1. NaGaP2Se6 in P-31c: r2SCAN+rVV10 valence-band separation Ev1 − Ev2 0.00 eV
2. Sr4MnTiO8 in Cmmm: r2SCAN+U first-neighbor distance r(Mn–O) 1.89 Å, first-neighbor distance r(Ti–O) 1.95 Å, first-neighbor distance r(Sr–O) 2.48 Å
3. AlTa7N8 in Fm-3m: r2SCAN cell volume per atom 10.4 Å³ per atom
4. Li2ZnGeTe4 in I-42m: PET-MAD-S 1.6 (machine-learned potential) cell volume per atom 29.4 Å³ per atom
5. C in Fd-3m, substitutional Mg impurity neighboring a substitutional Be impurity: HSE06 pair binding energy (positive if bound) for Be(C)^0 + Mg(C)^+1 ⇌ (Be(C)–Mg(C))^+1 5.70 eV, pair binding energy (positive if bound) for Be(C)^-1 + Mg(C)^+1 ⇌ (Be(C)–Mg(C))^0 6.41 eV, pair binding energy (positive if bound) for Be(C)^-1 + Mg(C)^0 ⇌ (Be(C)–Mg(C))^-1 5.45 eV, pair binding energy (positive if bound) for Be(C)^-1 + Mg(C)^-1 ⇌ (Be(C)–Mg(C))^-2 4.38 eV
6. Zr2FePdCu2In2 in P-4m2: r2SCAN+SOC orbital magnetic moment of iron with spins along c 0.042 μ_B, μ_orb of Fe (spins ∥ a) 0.042 μ_B
7. Sb5B2P5As2 in Imm2, lattice fixed to that of In5B2P5As2: r2SCAN calculated E_gap 0.00 eV
8. C12H24Cl2CuMn2N4O8 in P-1: r2SCAN+rVV10 phonon contribution to the Helmholtz free energy (T = 50 K) 207 meV per atom, phonon contribution to the Helmholtz free energy (T = 100 K) 206 meV per atom, phonon contribution to the Helmholtz free energy (T = 200 K) 199 meV per atom, phonon contribution to the Helmholtz free energy (T = 298 K) 188 meV per atom, phonon contribution to the Helmholtz free energy (T = 600 K) 136 meV per atom, phonon contribution to the Helmholtz free energy (T = 1000 K) 29 meV per atom
9. KPSSe2 in Immm: r2SCAN+SOC cell volume per atom 29.2 Å³ per atom
10. La6AsSe5 in C2/m: r2SCAN+rVV10 Re(ε) at 633 nm 0.61, dielectric loss factor ε″ at 633 nm wavelength 2.1
11. Hf6PdSb2 in P-62m: r2SCAN ρλ along the worst axis 90.1 ×10⁻¹⁶ Ω m²
12. ordered Ga0.75Al0.25P in P-43m, 600 K: r2SCAN 3rd-order/2nd-order force ratio in percent for thermal displacements with classical statistics 21, four-phonon scattering as a percentage of all scattering of heat-carrying phonons 16, coherences' conductivity κC as a percentage of total lattice thermal conductivity 1